Computed values

Y₂Si₂O₇ (110) with a Pb (111) overlayer / r2SCAN+rVV10 (remark: this method failed a lab check: a work of adhesion's change between two substrates) / interface separation energy: 0.45 J/m2 / work of adhesion (limited to the metal's work of cohesion): 0.45 J/m2 / Young's contact angle: 92 °
ScGaAl₂S₆ [C2/c, monoclinic] / r²SCAN / 44 component of the elastic stiffness tensor in Voigt notation: 49.7 GPa / 55 component of the elastic stiffness tensor in Voigt notation: 40.5 GPa / 66 component of the elastic stiffness tensor in Voigt notation: 12.9 GPa / 15 component of the elastic stiffness tensor in Voigt notation: 6.7 GPa / 25 component of the elastic stiffness tensor in Voigt notation: 12.1 GPa / 35 component of the elastic stiffness tensor in Voigt notation: -15.1 GPa